YFe2CoC (space group P4/mmm) by SevenNet-l3i5 (machine-learned potential) → unit cell volume (5 atoms) 60.34 Å³, volume per atom 12.07 Å³
InGaZnO4 (space group R3m) by SevenNet-0 (machine-learned potential) → unit cell volume (hexagonal axes) 255.3 Å³, number of atoms in the cell 21
V₂Te (space group I4/mmm) by DFT (LDA) → unit cell volume 92.35 Å³, number of formula units Z 2, volume per atom 15.39 Å³
melilite-type CuBa₂Ge₂O₇ by DFT-r2SCAN → unit cell volume (24 atoms) 392.8 Å³, volume per atom 16.37 Å³